formula & space group & system & functional & r2SCAN superconducting transition temperature from isotropic Eliashberg theory including any spin-orbit correction [K] & anisotropic Eliashberg Tc with the r2SCAN functional (incl. SOC correction, if any) [K] & r2SCAN e-ph coupling parameter λ (incl. SOC correction, if any) & logarithmic average phonon frequency ω_log in r2SCAN, including any spin-orbit correction [meV] & electronic heat capacity coefficient calculated with r2SCAN, after any correction for spin-orbit interaction [mJ/(mol K²)] & London magnetic penetration depth of the defect-free crystal (r2SCAN plus any SOC correction) [nm] & lab value \\
\hline
Pt & Fm-3m & spin-orbit: if heavy & Eliashberg theory (on r2SCAN's linear response, with PBEsol's spin-orbit correction) & 1.4 & 2.0 & 0.58 & 10.2 & 6.35 & 33 & Sommerfeld coefficient 6.8 mJ/(mol K²) (low-temperature calorimetry) \\